Simulation summary

Q: What does r²SCAN with HSE06 band edges give for Mg on Al's site in CuAlSeS (space group I212121) (in the growth that favours it most)?
A: The ΔH_f (E_F = E_VBM + E_g/2) is 0.02 eV.

Q: What does r²SCAN+rVV10 with HSE06 band edges give for interstitial H in Cu2In2Te3S (space group C2) (in the growth that favours it most)?
A: The ΔH_f (E_F = E_VBM + E_g/2) is 1.72 eV.

Task: estimate the r²SCAN with HSE06 band edges result for a zinc antisite on the yttrium site in Y2ZnO4 (space group #12) (4i site, fractional coordinates 0.11, 0, 0.45, growth regime where this defect forms most readily).
Answer: ΔH_f (E_F = E_VBM + E_g/2) 0.77 eV

Q: What does r²SCAN with HSE06 band edges give for a vacancy on the hydrogen sublattice in Sr2MgH6 (space group #164) (at the chemical potentials of the host's decomposition phases)?
A: The ΔH_f (E_F = E_VBM + E_g/2) is 0.08 eV.

Task: estimate the r²SCAN with HSE06 band edges result for a zinc antisite on the calcium site in CaZn2As2 (space group #164) (at the chemical potential limit most favorable to the defect).
Answer: ΔH_f (E_F = E_VBM + E_g/2) 0.57 eV

Task: estimate the r²SCAN with HSE06 band edges result for zirconium at the lanthanum position in LaPdSbO6 (space group #149) (at the chemical potentials of the host's decomposition phases) (remark: further charges may be stable).
Answer: ΔH_f (E_F = E_VBM + E_g/2) 1.68 eV

Q: What does r²SCAN+rVV10 with HSE06 band edges give for C on Sb's site in Sr3AlSb3 (space group Cmce) (site 8f at 0 0.21 0.39, in the growth that favours it most)?
A: The ΔH_f (E_F = E_VBM + E_g/2) is 2.71 eV.

Task: estimate the r²SCAN+rVV10 with HSE06 band edges result for a vacancy on the cadmium sublattice in CdIn4As4Se (space group #160) (at the chemical potential limit most favorable to the defect) (remark: further charges may be stable).
Answer: ΔH_f (E_F = E_VBM + E_g/2) 1.85 eV

Task: estimate the r²SCAN with HSE06 band edges result for fluorine at the selenium position in YSc3Se6 (space group #11) (2e site at (0.45, 0.25, 0.11), most favorable growth conditions for the defect).
Answer: ΔH_f (E_F = E_VBM + E_g/2) -0.01 eV

Q: What does r²SCAN with HSE06 band edges give for Cl on O's site in parawollastonite (CaSiO3) (space group P21/c) (site 4e at 0.24 0.63 0.01, in the growth that favours it most)?
A: The ΔH_f (E_F = E_VBM + E_g/2) is 1.57 eV.

Q: What does r²SCAN with HSE06 band edges give for nitrogen at the sulfur position in Ag2BeSnS4 (space group #82) (at the chemical potential limit most favorable to the defect)?
A: The ΔH_f (E_F = E_VBM + E_g/2) is 2.96 eV.

Task: estimate the r²SCAN with HSE06 band edges result for a vacancy on the nitrogen sublattice in α-strontium carbodiimide (space group #62) (4c site at fractional coordinates (0.42, 0.25, 0.32), growth optimized for forming this defect).
Answer: ΔH_f (E_F = E_VBM + E_g/2) 0.28 eV

Task: estimate the r²SCAN with HSE06 band edges result for magnesium at the aluminum position in Ba3Al4O9 (space group #2) (2i site, fractional coordinates 0.41, 0.18, 0.81, growth regime where this defect forms most readily) (remark: further charges may be stable).
Answer: ΔH_f (E_F = E_VBM + E_g/2) 0.21 eV

Q: What does r²SCAN+rVV10 with HSE06 band edges give for a vacancy on the oxygen sublattice in arsenic dioxide (AsO2) (space group #62) (4c site at fractional coordinates (0.41, 0.25, 0.44), growth optimized for forming this defect) (remark: further charges may be stable; From another starting structure this defect rearranged the whole cell, so a lower form exists, its energies are upper limits, and its levels may be wrong)?
A: The ΔH_f (E_F = E_VBM + E_g/2) is 0.33 eV.

Q: What does r²SCAN with HSE06 band edges give for Ca on Sr's site in SrCaSi (space group Pnma) (in the growth that favours it most)?
A: The ΔH_f (E_F = E_VBM + E_g/2) is 0.06 eV.

Task: estimate the r²SCAN with HSE06 band edges result for Si on Zr's site in ZrO2 (space group Pca21) (in the growth that favours it most) (remark: further charges may be stable).
Answer: ΔH_f (E_F = E_VBM + E_g/2) 2.84 eV